DFT results

crystal, symmetry, system, method, remark, result, lab value
Hf2ZnN, #166, -, r²SCAN, -, elastic constant C13 99.72 GPa; elastic constant C33 235.7 GPa; elastic constant C44 98.26 GPa; Poisson's ratio (Hill average) 0.245; longitudinal speed of sound in a polycrystal 4.862 km/s; transverse speed of sound in a polycrystal 2.824 km/s, -
Y7Rh6Sn23, #164, -, r²SCAN, -, states at the Fermi level per eV per atom of its element (Y 4d) 0.24; states at the Fermi level per eV per atom of its element (Rh 4d) 0.21; states at the Fermi level per eV per atom of its element (Sn 5s) 0.032; states at the Fermi level per eV per atom of its element (Sn 5p) 0.14, -
Mg8CuZn4, #87, -, r²SCAN, -, elastic constant (C16) -8.2 GPa, -
apatite calcium fluoride phosphate, -, -, r2SCAN+SOC, -, valence spin splitting 0.00 meV; valence spin splitting coefficient α 0.00 eV Å; conduction spin splitting 0.00 meV; conduction spin splitting coefficient α 0.00 eV Å, -
YMnGa6, P4/mmm, -, r²SCAN, -, nearest neighbours (Ga–Ga) 2.42 Å; nearest neighbours (Mn–Ga) 2.58 Å; nearest neighbours (Y–Ga) 3.09 Å, -
Ba2Sr8Mg, #12, "(110) surface, d_slab = 18.2 Å", HSE, doubtful: it includes the strain energy of another functional's geometry, surface energy 0.36 J/m², -
P-6m2 LiPd(10-10) on I41/a SrMoO4(001), -, -, r2SCAN+rVV10, -, shortest distance across 1.92 Å; interface dipole 0.936 eV, -
Cs3As2Br6Cl3, P-3m1, -, HSE, -, calculated band gap 2.71 eV, -
brookite TiO2, Pbca, -, r2SCAN shifted to the HSE06 gap, -, refractive index at 589 nm (along a) 2.43; refractive index at 589 nm (along b) 2.53; refractive index at 589 nm (along c) 2.43, "refractive index 2.7 (brookite), refractive index 2.58 (brookite)"
Pt2IrTe6, #162, -, r2SCAN+rVV10, -, bulk modulus 61 GPa, -
Sc3OsZn2, #65, -, r²SCAN, -, mean Bader charge (Sc) 1.50 e; mean Bader charge (Os) -2.23 e; mean Bader charge (Zn) -1.14 e, -
romarchite (tin monoxide), -, defect pair of substitutional sodium on the tin site and substitutional indium on the tin site, HSE, -, binding energy (positive if they attract) (Fermi level at the valence band's top) 0.12 eV; binding energy (positive if they attract) (Fermi level at mid-gap) -0.08 eV; binding energy (positive if they attract) (Fermi level at the conduction band's bottom) -0.08 eV; binding energy (positive if they attract) (between neutral defects) 0.12 eV, -
Ta(110)/C-terminated WC(0001) interface, -, -, r2SCAN+rVV10, this method failed its lab check, work of separation 8.58 J/m²; work of adhesion (at most twice the metal's surface energy) 5.72 J/m²; contact angle 0 degrees, -
Cu2CdGeSe2S2, #5, missing germanium atom, r2SCAN with HSE06 band edges, -, unpaired electrons (charge +2) 0.00; unpaired electrons (charge +1) 1; unpaired electrons (charge 0) 0.00; unpaired electrons (charge -1) 1; unpaired electrons (charge -2) 0.00; unpaired electrons (charge -3) 1, -
Cu2ZnSnTe2Se2, #42, -, r2SCAN+rVV10, -, vibrational free energy (50 K) 23 meV/atom; vibrational free energy (100 K) 17 meV/atom; vibrational free energy (200 K) -8 meV/atom; vibrational free energy (298 K) -44 meV/atom; vibrational free energy (600 K) -199 meV/atom; vibrational free energy (1000 K) -465 meV/atom, -
HoBe13, #226, -, r²SCAN, -, interband ε2 (3 eV) 13; interband ε2 (5 eV) 12, -